DFT results

ordered RbMg0.5Zn0.5Cl3 (No. 166) by r2SCAN+rVV10 => electron effective mass in the ab plane 0.42 mₑ, electron m* (∥ c) 1.8 mₑ
TlV2O4(IO3)3 (No. 46) by r²SCAN => electron mass parallel to the a-axis 2.9 mₑ, me*[010] 5.7 mₑ, electron m* (∥ c) 9.2 mₑ
Tl2Pb(TeO3)2 (No. 166) by r2SCAN+rVV10 => electron effective mass in the ab plane 1.1 mₑ, electron m* (∥ c) 0.25 mₑ
sodium scandium neptunium selenide (Na3ScNp2Se6) (No. 12) by r2SCAN+rVV10 => me*[010] 0.33 mₑ, electron effective mass along a direction 2° from [100] 0.37 mₑ, me* at 2° from the ab-plane normal 0.83 mₑ
calcium technetium oxide (CaTcO4) (No. 88) by r²SCAN => electron effective mass in the ab plane 2.4 mₑ, electron m* (∥ c) 48 mₑ
calcium magnesium arsenide (CaMg2As2) (No. 164) by r²SCAN => electron effective mass in the ab plane 0.29 mₑ, electron m* (∥ c) 2.4 mₑ
Sr2N2S (No. 15) by r²SCAN => me*[010] 1.0 mₑ, CB effective mass me* at 3° from the a* direction 1.2 mₑ, electron effective mass me* at 3° from c 2.3 mₑ
potassium sodium thallium chloride (K3Na2TlCl6) (No. 12) by r2SCAN+rVV10 => me*[010] 0.69 mₑ, effective electron mass at 18° to the [101] direction 1.2 mₑ, effective electron mass at 23° to the [10−1] direction 2.4 mₑ
lanthanum lutetium sulfide (LaLuS3) (No. 63) by r²SCAN => electron mass parallel to the a-axis 0.39 mₑ, me*[010] 0.64 mₑ, electron m* (∥ c) 0.74 mₑ
Zn2P2S7 (C2) by r²SCAN => effective electron mass at 3° to the [101] direction 0.72 mₑ, me*[010] 1.1 mₑ, effective electron mass at 18° to the [10−1] direction 1.6 mₑ
strontium cerium vanadium oxide (SrCeVO4) (No. 107) by r2SCAN+U => electron effective mass in the ab plane 0.56 mₑ
RbNH2SO3 (No. 61) by r²SCAN => electron mass parallel to the a-axis 0.51 mₑ, me*[010] 0.51 mₑ, electron m* (∥ c) 0.52 mₑ
TlPSe2S (Immm) by r2SCAN+rVV10 => electron mass parallel to the a-axis 0.47 mₑ, electron m* (∥ c) 0.88 mₑ, me*[010] 2.1 mₑ
rubidium gallium antimonide (Rb2GaSb2) (No. 62) by r2SCAN+rVV10 => electron mass parallel to the a-axis 0.43 mₑ, me*[010] 1.3 mₑ, electron m* (∥ c) 2.0 mₑ
Sr2TiO4 (P21/c) by r²SCAN => me* at 17° from the ab-plane normal 1.5 mₑ, me*[010] 1.7 mₑ, electron effective mass along a direction 17° from [100] 2.3 mₑ
sodium lead indium bromide (Na2Pb2InBr7) (No. 44) by r2SCAN+rVV10 => electron mass parallel to the a-axis 0.12 mₑ, electron m* (∥ c) 0.80 mₑ
mercury indium tin bromide (HgIn2SnBr4) (No. 12) by r2SCAN+rVV10 => me*[010] 0.29 mₑ, effective electron mass at 17° to the [101] direction 0.32 mₑ, effective electron mass at 2° to the [10−1] direction 0.44 mₑ
calcium bismuth nickel oxide (CaBiNiO5) (No. 14) by r2SCAN+U => effective mass of electrons in the [10−1] direction 2.1 mₑ, me*[010] 3.7 mₑ, effective electron mass at 22° to the [101] direction 6.6 mₑ
Ce2AcUO8 (Pmmm) by r2SCAN+U => me*[010] 8.4 mₑ, electron mass parallel to the a-axis 11 mₑ, electron m* (∥ c) 12 mₑ
KYHgSe3 (Cmcm) by r2SCAN+rVV10 => electron mass parallel to the a-axis 0.22 mₑ, electron m* (∥ c) 0.24 mₑ, me*[010] 0.36 mₑ
TlC3ON3 (C2/c) by r²SCAN => me* at 15° from the ab-plane normal 2.0 mₑ, me*[010] 4.7 mₑ, electron effective mass along a direction 15° from [100] 10 mₑ
Rb3Ca2HgF9 (P-3m1) by r²SCAN => electron effective mass in the ab plane 1.1 mₑ, electron m* (∥ c) 1.2 mₑ
rubidium potassium silver fluoride (Rb2KAgF5) (No. 12) by r²SCAN => electron m* (∥ c) 0.27 mₑ
LuNpO4 (P4/mmm) by r²SCAN => electron effective mass in the ab plane 1.4 mₑ
Na2Be2Si3O9 (No. 62) by r²SCAN => electron mass parallel to the a-axis 0.51 mₑ, me*[010] 0.52 mₑ, electron m* (∥ c) 0.53 mₑ
Li4BaB2N4 (No. 2) by r²SCAN => effective electron mass at 21° to the [110] direction 0.79 mₑ, CB effective mass me* at 23° from the a* direction 1.2 mₑ, electron effective mass me* at 12° from c 3.0 mₑ
rubidium barium bromide (Rb2Ba3Br8) (No. 12) by r2SCAN+rVV10 => me*[010] 0.42 mₑ, electron m* (∥ c) 0.45 mₑ, effective electron mass along a* 0.50 mₑ
Y2OTe2 (No. 72) by r2SCAN+rVV10 => electron m* (∥ c) 0.28 mₑ, me*[010] 0.29 mₑ, electron mass parallel to the a-axis 1.1 mₑ
Rb2WBr2Cl4 (I4/mmm) by r2SCAN+U+rVV10 => electron effective mass in the ab plane 1.4 mₑ
LiIn2AsSe2 (I-4m2) by r2SCAN+rVV10 => electron effective mass in the ab plane 0.12 mₑ, electron m* (∥ c) 0.13 mₑ
thallium protactinium plutonium selenide (Tl3PaPu3Se8) (No. 166) by r2SCAN+rVV10 => electron effective mass in the ab plane 22 mₑ
C10H9N3O2 (P21) by r2SCAN+rVV10 => me* at 3° from the ab-plane normal 4.8 mₑ, me*[010] 5.2 mₑ, electron effective mass along a direction 3° from [100] 11 mₑ